Cs₂RbK₃H₆ (space group C2/m); r²SCAN+rVV10 shifted to the HSE06 gap; RI (long-wavelength limit) 1.65; electronic contribution to the dielectric constant 2.72; real refractive index (589 nm) 1.70; static electronic birefringence 0.003; birefringence Δn at 589 nm 0.003; Abbe's number 16
C₂₂H₃₀FeO₄ (space group P-1); r²SCAN+rVV10 shifted to the HSE06 gap; RI (long-wavelength limit) 1.64; electronic contribution to the dielectric constant 2.70; real refractive index (589 nm) 1.66; static electronic birefringence 0.075; birefringence Δn at 589 nm 0.085; Abbe's number 50